[r²SCAN+U shifted to the HSE06 gap] MnCmGeO₅ [P-1]: refractive index at 589 nm (at 35° from a) = 2.00, refractive index at 589 nm (at 21° from b) = 2.07, refractive index at 589 nm (along c) = 2.18
[r²SCAN+rVV10 shifted to the HSE06 gap] YHoK₂Se₄ [P2/m]: refractive index at 589 nm (perpendicular to the ab plane) = 2.30, refractive index at 589 nm (along b) = 2.47, refractive index at 589 nm (along a) = 2.47
[r²SCAN shifted to the HSE06 gap] tetragonal double perovskite WCdSr₂O₆: refractive index at 589 nm (across c) = 2.11, refractive index at 589 nm (along c) = 2.12
[r²SCAN+rVV10 shifted to the HSE06 gap] C16H24MgN2O8 [P-1]: refractive index at 589 nm (at 49° from c) = 1.49, refractive index at 589 nm (at 29° from b) = 1.77, refractive index at 589 nm (at 44° from a) = 1.77
[r²SCAN+rVV10 shifted to the HSE06 gap] K2NaLiTe2 [Ibam]: refractive index at 589 nm (along a) = 2.19, refractive index at 589 nm (along b) = 2.21, refractive index at 589 nm (along c) = 2.19
[r²SCAN+rVV10 shifted to the HSE06 gap] TlGeIBr₂ [Cm]: refractive index at 589 nm (at 3° from a) = 2.79, refractive index at 589 nm (along b) = 2.80, refractive index at 589 nm (nearly perpendicular to the ab plane) = 3.24
[r²SCAN+U shifted to the HSE06 gap] CrP3O9 [P-6c2]: refractive index at 589 nm (across c) = 1.58, refractive index at 589 nm (along c) = 1.63
[r²SCAN+U shifted to the HSE06 gap] Cr₃Sr₂O₈ [P-1]: refractive index at 589 nm (at 15° from c) = 2.13, refractive index at 589 nm (at 37° from a) = 2.54, refractive index at 589 nm (at 43° from b) = 3.19
[r²SCAN shifted to the HSE06 gap] Ca2Sb2O2Se3 [C2/m]: refractive index at 589 nm (at 6° from c) = 2.47, refractive index at 589 nm (along b) = 5.36, refractive index at 589 nm (nearly perpendicular to the bc plane) = 5.12
[r²SCAN+rVV10 shifted to the HSE06 gap] SbH₂Cl₆ [C2/c]: refractive index at 589 nm (perpendicular to the bc plane) = 1.95, refractive index at 589 nm (along b) = 2.05, refractive index at 589 nm (along c) = 2.12
[r²SCAN+U+rVV10 shifted to the HSE06 gap] NaCaVCl6 [P-31c]: refractive index at 589 nm (across c) = 1.80, refractive index at 589 nm (along c) = 1.78
[r²SCAN shifted to the HSE06 gap + spin-orbit coupling] C4H10Bi [P21/c]: refractive index at 589 nm (at 52° from a) = 1.98, refractive index at 589 nm (along b) = 2.12, refractive index at 589 nm (at 29° from c) = 2.24
[r²SCAN+rVV10 shifted to the HSE06 gap] Cs2SnI5Cl [I4mm]: refractive index at 589 nm (across c) = 2.25, refractive index at 589 nm (along c) = 2.13
[r²SCAN+rVV10 shifted to the HSE06 gap] Tb₂PmTl₃S₆ [C2/m]: refractive index at 589 nm (along a) = 2.76, refractive index at 589 nm (along b) = 2.76, refractive index at 589 nm (perpendicular to the ab plane) = 2.83
[r²SCAN+rVV10 shifted to the HSE06 gap] AlInS₂ [C2/c]: refractive index at 589 nm (along c) = 2.62, refractive index at 589 nm (perpendicular to the bc plane) = 2.80, refractive index at 589 nm (along b) = 2.90
[r²SCAN shifted to the HSE06 gap] monazite europium phosphate: refractive index at 589 nm (along b) = 1.94, refractive index at 589 nm (nearly perpendicular to the ab plane) = 2.04, refractive index at 589 nm (at 8° from a) = 2.10